Computed values

G₀W₀@r²SCAN run on IrSb2 (space group #14), start: r²SCAN finished: minimum direct band gap E_g (G0W0 on r2SCAN) = 1.04 eV, ΔE_g (direct minus fundamental, G0W0 from r²SCAN) = 0.23 eV